DFT results

Compound	Symmetry	Theory	Result
CaHgPH	R3̄m	DFT (PBEsol)	unit-cell volume (hexagonal axes) 437.4 Å³; number of formula units Z 6
PbMgSn₂Se₄	Cmmm	HSEsol	unit cell volume (Z = 2) 403.3 Å³
CdSc4Zr	P4/mmm	HSE06 hybrid DFT	conventional cell volume 143.0 Å³; number of formula units Z 1; volume per atom 23.83 Å³
Ba₂VSbO₆	Fm3̄m	r2SCAN meta-GGA	volume of the conventional unit cell 531.1 Å³; number of atoms in the cell 40
CdRuBr6	C2	r2SCAN+rVV10	volume of the conventional unit cell (Z = 2) 460.8 Å³
PdC	Cmmm	r2SCAN+rVV10	conventional cell volume (8 atoms) 123.2 Å³
Ru₂Pd₂Be₃Al	P4/mmm	r2SCAN meta-GGA	unit cell volume (8 atoms) 92.80 Å³; volume per atom 11.60 Å³
MgGe₂O₃	C2/m	r2SCAN meta-GGA	unit cell volume 344.4 Å³; number of atoms in the cell 24